DFT results

r²SCAN gives UCo₂Ag₂S₆ (C2/m) an E above hull of 65 meV atom⁻¹, a cohesive energy per atom of 4.21 eV/atom, a density of states at the Fermi level of 0.17 per eV per atom, a band-structure Sommerfeld coefficient γ$_{band}$ of 4.4 mJ/(mol K²), a density of 6.34 g/cm3 and a formation energy per atom including spin-orbit coupling of -0.729 eV/atom. r²SCAN predicts that MgAu6Ga (P4/mmm) has an E above hull of 64 meV atom⁻¹, a cohesive energy per atom of 3.34 eV/atom, a density of states at the Fermi level of 0.36 per eV per atom, a band-structure Sommerfeld coefficient γ$_{band}$ of 6.72 mJ/(mol K²), a density of 15.35 g/cm3 and a formation energy per atom including spin-orbit coupling of -0.208 eV/atom. r²SCAN gives the barium aluminum germanide BaAl$_3$Ge$_2$ (C2/m) an E above hull of 101 meV atom⁻¹, a cohesive energy per atom of 3.74 eV/atom, a density of states at the Fermi level of 0.17 per eV per atom, a band-structure Sommerfeld coefficient γ$_{band}$ of 2.46 mJ/(mol K²) and a density of 4.29 g/cm3. r²SCAN gives the Ca-Pd-Ga compound CaPd$_2$Ga (R$\bar{3}$m) an E above hull of 82 meV atom⁻¹, a cohesive energy per atom of 4.01 eV/atom, a density of states at the Fermi level of 0.44 per eV per atom, a band-structure Sommerfeld coefficient γ$_{band}$ of 4.12 mJ/(mol K²) and a density of 6.75 g/cm3. r²SCAN gives the Ti-V-Au compound TiV$_5$Au$_2$ (P$\bar{4}$m2) an E above hull of 15 meV atom⁻¹, a cohesive energy per atom of 4.54 eV/atom, a density of states at the Fermi level of 0.91 per eV per atom, a band-structure Sommerfeld coefficient γ$_{band}$ of 17.04 mJ/(mol K²), a density of 9.72 g/cm3 and a formation energy per atom including spin-orbit coupling of -0.212 eV/atom. r²SCAN gives Na3Ce2CrS6 (C2/m) an E above hull of 73 meV atom⁻¹, a cohesive energy per atom of 4.44 eV/atom, a density of states at the Fermi level of 0.35 per eV per atom, a band-structure Sommerfeld coefficient γ$_{band}$ of 10.0 mJ/(mol K²) and a density of 3.62 g/cm3. r²SCAN gives the copper silicide Cu$_6$Si (R$\bar{3}$m) an E above hull of 45 meV atom⁻¹, a cohesive energy per atom of 4.02 eV/atom, a density of states at the Fermi level of 0.27 per eV per atom, a band-structure Sommerfeld coefficient γ$_{band}$ of 4.41 mJ/(mol K²) and a density of 8.38 g/cm3. r²SCAN predicts that V5Mn6Si (Cmmm) has an E above hull of 8 meV atom⁻¹, a cohesive energy per atom of 4.24 eV/atom, a density of states at the Fermi level of 0.39 per eV per atom, a band-structure Sommerfeld coefficient γ$_{band}$ of 10.9 mJ/(mol K²) and a density of 6.44 g/cm3. r²SCAN gives the Zr-Zn-In compound Zr$_2$Zn$_3$In$_3$ (Pmmm) an E above hull of 10 meV atom⁻¹, a cohesive energy per atom of 3.23 eV/atom, a density of states at the Fermi level of 0.27 per eV per atom, a band-structure Sommerfeld coefficient γ$_{band}$ of 5.12 mJ/(mol K²) and a density of 7.87 g/cm3. r²SCAN gives the La-Co-Al compound La$_8$CoAl$_2$ (C2/m) an E above hull of 30 meV atom⁻¹, a cohesive energy per atom of 4.12 eV/atom, a density of states at the Fermi level of 0.92 per eV per atom, a band-structure Sommerfeld coefficient γ$_{band}$ of 24.0 mJ/(mol K²) and a density of 6.17 g/cm3. r²SCAN predicts that Y2Pd2Ag (P4/mbm) has an E above hull of 3 meV atom⁻¹, a cohesive energy per atom of 4.61 eV/atom, a density of states at the Fermi level of 0.53 per eV per atom, a band-structure Sommerfeld coefficient γ$_{band}$ of 6.20 mJ/(mol K²) and a density of 7.72 g/cm3. r²SCAN gives the Y-Pt-Zn compound Y$_2$Pt$_9$Zn (P4/mmm) an E above hull of 9 meV atom⁻¹, a cohesive energy per atom of 5.89 eV/atom, a density of states at the Fermi level of 0.72 per eV per atom, a band-structure Sommerfeld coefficient γ$_{band}$ of 20.5 mJ/(mol K²), a density of 16.87 g/cm3 and a formation energy per atom including spin-orbit coupling of -0.780 eV/atom. r²SCAN predicts that the Sr-Au compound Sr$_4$Au (Pm$\bar{3}$m) has an E above hull of 8 meV atom⁻¹, a cohesive energy per atom of 2.47 eV/atom, a density of states at the Fermi level of 0.71 per eV per atom, a band-structure Sommerfeld coefficient γ$_{band}$ of 8.40 mJ/(mol K²), a density of 3.80 g/cm3 and a formation energy per atom including spin-orbit coupling of -0.353 eV/atom. r²SCAN predicts that the lanthanum iron antimonide LaFeSb$_2$ (Pmma) has an E above hull of 78 meV atom⁻¹, a cohesive energy per atom of 4.12 eV/atom, a density of states at the Fermi level of 0.40 per eV per atom, a band-structure Sommerfeld coefficient γ$_{band}$ of 3.76 mJ/(mol K²), a density of 7.11 g/cm3 and a formation energy per atom including spin-orbit coupling of -0.701 eV/atom. r²SCAN+rVV10 predicts that the europium tin bromide Eu$_2$SnBr$_6$ (R$\bar{3}$m) has an E above hull of 61 meV atom⁻¹, a cohesive energy per atom of 3.67 eV/atom, a density of states at the Fermi level of 0.15 per eV per atom, a band-structure Sommerfeld coefficient γ$_{band}$ of 3.15 mJ/(mol K²), a density of 4.78 g/cm3 and a formation energy per atom including spin-orbit coupling of -1.760 eV/atom. r²SCAN predicts that Mg6IrAg2 (P-3m1) has an E above hull of 100 meV atom⁻¹, a cohesive energy per atom of 2.73 eV/atom, a density of states at the Fermi level of 0.36 per eV per atom, a band-structure Sommerfeld coefficient γ$_{band}$ of 7.74 mJ/(mol K²), a density of 5.59 g/cm3 and a formation energy per atom including spin-orbit coupling of -0.150 eV/atom.